Simulation summary

| crystal | space group | theory | remark | result |
|---|---|---|---|---|
| Cu3Au-type ScPt$_{3}$ | - | r²SCAN | - | cell volume V (4 atoms) 62.96 Å³ |
| AlN | P-6m2 | rev-vdW-DF2 | - | volume of the conventional unit cell 47.67 Å³; number of formula units Z 2 |
| ZrTaAl$_{2}$ | No. 123 | PBE | - | unit cell volume 71.95 Å³; number of atoms in the cell 4 |
| ScRuNiIn | No. 216 | r²SCAN | - | unit cell volume (16 atoms) 252.0 Å³ |
| InGa$_{2}$PSb$_{2}$ | No. 119 | PET-MAD-S 1.6 (machine-learned potential) | - | cell volume 332.0 Å³; number of atoms in the cell 12 |
| La$_{2}$ScAlO$_{6}$ | No. 123 | SevenNet-l3i5 (machine-learned potential) | - | unit cell volume 122.1 Å³; number of formula units Z 1 |
| TaNbAu$_{3}$ | No. 63 | r2SCAN+D3(BJ) | - | volume of the conventional unit cell (Z = 4) 342.8 Å³ |
| Ti2Co3Al2 | R3m | EAM (force field) | doubtful: it relaxed to a cell whose proportions differ from the given one's by over 8% | cell volume V (hexagonal axes, 21 atoms) 305.1 Å³ |